First-principles data

Task: estimate the r²SCAN+D3(BJ) result for Mg4Pd3In (P4/mmm, No. 123).
Answer: volume of the conventional unit cell (8 atoms) 133.4 Å³

Task: estimate the r²SCAN+rVV10 result for BaIn2Te4 (Cccm).
Answer: cell volume V 1057 Å³, number of atoms in the cell 28 and volume per atom 37.76 Å³

Q: What does r²SCAN+rVV10 give for scheelite-type NaBiMo2O8 (I-4, No. 82)?
A: The conventional cell volume is 311.0 Å³ and the number of atoms in the cell is 24.

Q: What does r2SCAN give for NbO-type ReN?
A: The volume of the unit cell is 65.88 Å³, the number of formula units Z is 3 and the volume per atom is 10.98 Å³.